Calculated properties

formula	space group	method	result
Nb7Mn6	R-3m	r²SCAN	unit-cell volume (hexagonal axes, Z = 3) 611.5 Å³; volume per atom 15.68 Å³
Zr4N3	C2/m	r²SCAN	unit cell volume 194.0 Å³; number of atoms in the cell 14